{"formula": "Cs2Sr(SeO3)2", "sg": "R-3m", "xc": "r2SCAN meta-GGA", "average QTAIM atomic volume of Cs [Å³]": 33.4, "average QTAIM atomic volume of Sr [Å³]": 17.3, "average QTAIM atomic volume of Se [Å³]": 16.9, "average QTAIM atomic volume of O [Å³]": 17.8}